Simulation summary

Mo3ReS5Se3 (P3m1) was studied in GFN1-xTB (tight binding) (remark: doubtful: it relaxed to a cell whose proportions differ from the given one's by over 8%), where its unit cell volume (Z = 1) equals 221.4 Å³.

LiNbO3-type LiTaO3 was studied in mBEEF, where its unit cell volume (hexagonal axes) equals 313.3 Å³ and its number of atoms in the cell equals 30.

MoW3 (Immm) was studied in PBEsol, where its unit cell volume (8 atoms) equals 124.8 Å³.

Ba3Sc2O6 (I4/mmm) was studied in MACE-MPA-0 (machine-learned potential), where its unit cell volume equals 380.7 Å³ and its number of formula units Z equals 2.

Within r2SCAN, NaSrSnNbO6 (F-43m) is found to have a volume of the conventional unit cell (40 atoms) of 514.4 Å³.

B1 NpTe was studied in MACE-MPA-0 (machine-learned potential), where its cell volume equals 239.7 Å³ and its number of atoms in the cell equals 8.

Within rVV10, YGeTe3 (P-31m) is found to have a unit cell volume (Z = 2) of 342.6 Å³.

WC-type VC was studied in PBEsol, where its unit-cell volume equals 18.07 Å³, its number of formula units Z equals 1 and its volume per atom equals 9.034 Å³.

SrAu2Si2 (I4/mmm) was studied in r2SCAN, where its unit cell volume (Z = 2) equals 198.5 Å³.

Within GFN1-xTB (tight binding), ordered Ga0.25Al0.75As (P2/m) (remark: doubtful: it relaxed to a cell whose proportions differ from the given one's by over 8%) is found to have a unit-cell volume of 139.5 Å³ and a number of atoms in the cell of 8.

Within r2SCAN, ZrTiGe2O8 (Immm) is found to have a volume of the conventional unit cell of 253.2 Å³ and a number of formula units Z of 2.

MoP (P-6m2) was studied in PBEsol, where its volume of the conventional unit cell (2 atoms) equals 28.32 Å³.

Within HSE06, Sn2GeSi9 (P3m1) is found to have a unit-cell volume of 269.4 Å³ and a number of formula units Z of 1.

GeTi2SnO8 (R3m) was studied in rigid-ion Morse (force field), where its conventional cell volume (hexagonal axes, 36 atoms) equals 861.8 Å³ and its volume per atom equals 23.94 Å³.

Ti3NO2 (P-3m1) was studied in r2SCAN+rVV10, where its volume of the conventional unit cell (6 atoms) equals 57.92 Å³.

Pb3Si2 (R-3m) was studied in optB88-vdW, where its unit cell volume (hexagonal axes) equals 1008 Å³ and its number of atoms in the cell equals 30.